InAl3P4 in No. 38 (+2% biaxial strain in the (100) plane) was studied in DFT (PBEsol), where its first-shell P bond distance (max.) equals 2.541 Å and its out-of-plane strain ε_⊥ for the (100) orientation equals -1.248 %.